Simulation summary

- SnSc2C (space group R-3m): DFT (r2SCAN) hyperbolic window width 0.42 eV, mean imaginary part of the interband dielectric function from 800 to 2500 nm 11
- Au2LaAs2 (space group I4/mmm): DFT (r2SCAN) volume-normalized absorption cross section of a small nanosphere in water (400–700 nm) 13 μm²/μm³, volume-normalized absorption cross section of a small nanosphere in water (700–1350 nm) 5.1 μm²/μm³
- HgMg3S3Se (space group R3m): DFT (r2SCAN) static dielectric constant 9.0
- cubic CaTe (100)/cubic SrSe (100): r2SCAN+rVV10 W_sep 0.940 J/m², shortest interatomic distance across the interface 3.04 Å, interfacial dipole energy 0.952 eV
- AgBa2As (space group Fm-3m): PBEsol+D3 softest optical mode frequency at q = 0 (negative if unstable) 78.59 cm^-1
- Th2CH2 (space group P-3m1): DFT (r2SCAN) lightness (L*) 67, CIELAB a* 5, b* 11, chroma in the CIE L*a*b* colour space 12
- AISe (space group R-3m), n-type conduction: HSE06 with spin–orbit coupling Seebeck coefficient at 900 K and a carrier concentration of 1e+18 cm⁻³ 30 μV K⁻¹, Seebeck coefficient at 900 K and a carrier concentration of 1e+19 cm⁻³ 21 μV K⁻¹, Seebeck coefficient at 900 K and a carrier concentration of 1e+20 cm⁻³ -59 μV K⁻¹
- C4H6Cl2CuN2O2 (space group Pc): r2SCAN+rVV10 NN O–H separation 0.97 Å, NN N–H separation 1.03 Å, NN C–H separation 1.08 Å, NN C–O separation 1.24 Å, NN C–N separation 1.33 Å, NN Cu–O separation 1.98 Å
- PtPdP (space group Pnma): DFT (r2SCAN) real part of the dielectric constant at a wavelength of 633 nm -3.8, ε2 at 633 nm 22
- Sn2Zn2Ba (space group P4/nmm): DFT (r2SCAN) αa (300 K) 21.0 ×10⁻⁶ K⁻¹, linear thermal expansion coefficient αb at 300 K 21.0 ×10⁻⁶ K⁻¹, coefficient of thermal expansion (CTE) in the c direction at 300 K 11.7 ×10⁻⁶ K⁻¹
- V3ZrC4 (space group Pm-3m): hybrid DFT (HSE06) compression modulus 298 GPa
- AlCd2AgTe4 (space group I-42m), substitutional Si impurity at the Al site (Si_Al): r2SCAN+rVV10 with HSE06 band edges (+1/0) donor level above the valence band 1.50 eV, (+1/0) donor level below the conduction band 0.33 eV, (0/−1) acceptor level above the valence band 1.50 eV, (0/−1) acceptor level below the conduction band 0.32 eV
- C6H8MnN8O4 (space group Pnnm): r2SCAN+rVV10 n(N 2p) per atom summed over filled states 3.2, mean energy of the filled nitrogen 2p states measured from the valence band edge -5.85 eV, n(H 1s) per atom summed over filled states 0.5, mean energy of the filled hydrogen 1s states measured from the valence band edge -8.50 eV
- AlSr3Sb3 (space group Cmce), substitutional Er impurity at the Sr site (Er_Sr), site 8f at 0 0.19 0.15, in the growth that favours it most: r2SCAN+rVV10 with HSE06 band edges (remark: further charges may be stable) defect formation energy with EF halfway between the VBM and CBM 0.71 eV
- MoWMgN4 (space group R3m): DFT (r2SCAN) net magnetization 0.00 Bohr magnetons per atom
- fcc Al (100)/tetragonal SnF4 (001): r2SCAN+rVV10 with HSE06 band edges (remark: this method failed a lab check: a barrier's change between two metals on one substrate) Schottky barrier height for electrons -0.0339 eV, Schottky barrier height for holes 5.58 eV